Computed values

## MnAu2Zn (space group Fm-3m)
r2SCAN results
formation energy: -0.28 eV/atom

## HgSn₂CdSe₄ (space group P2/m)
PET-OMat-S (machine-learned potential) results
formation energy: -0.35 eV/atom